DFT results

| crystal | space group | system | lab value | method | remark | result |
|---|---|---|---|---|---|---|
| tetragonal FeSbO4 | I-4m2, no. 119 | - | FeSbO4 (rutile, P42/mnm): density 6 g/cm³ (powder) | r2SCAN+U | - | shear modulus 66.9 GPa; Young's modulus 177 GPa; Poisson ratio 0.32; density 5.39 g/cm³; hydrostatic bulk modulus 162 GPa; universal anisotropy index 0.94 |
| rhombohedral Mn17La2 | R-3m, no. 166 | - | - | r²SCAN | doubtful | net moment 0.80 μB per atom |
| triclinic CrMn2CuO6 | P1, no. 1 | temp. 600 K | - | r2SCAN+U | - | lattice thermal conductivity (a) 6.0 W/(m K); lattice thermal conductivity (b) 5.9 W/(m K); lattice thermal conductivity (c) 6.0 W/(m K) |
| orthorhombic Cs3FrBr4 | Cmmm, no. 65 | -1.5% equibiaxial strain in (010) | - | r2SCAN+D3(BJ)-ATM | - | computed band gap 4.83 eV |
| monoclinic Zn8Ir3 | C2/m, no. 12 | - | - | r²SCAN | metallic, and in good metals electrons carry most of the heat | bulk over shear modulus 2.57; longitudinal sound speed 4.43 km/s; transverse sound speed 2.24 km/s; mean sound speed 2.51 km/s; Debye temperature 313 K; minimum lattice thermal conductivity 0.87 W/(m K) |
| hexagonal Ga2Ni3Hf | P6_3/mmc, no. 194 | - | - | r²SCAN | - | permittivity at 633 nm (ε1) 2.8; permittivity at 633 nm (ε2) 19 |
| monoclinic C4H8ClCuOS | P2_1/c, no. 14 | - | - | r2SCAN+rVV10 | - | field gradient Vzz (Cu) -2.04 ×10²¹ V/m²; field gradient's asymmetry (Cu) 0.94; quadrupole coupling size (Cu) 10.8 MHz; highest NQR line (Cu) 6.17 MHz; field gradient Vzz (O) -18.5 ×10²¹ V/m²; field gradient's asymmetry (O) 0.93 |
| orthorhombic Al16Pt9Ca2 | Immm, no. 71 | - | - | r²SCAN | - | reflectance (450 nm) 43 %; reflectance (550 nm) 51 %; reflectance (633 nm) 62 %; reflectance (650 nm) 64 % |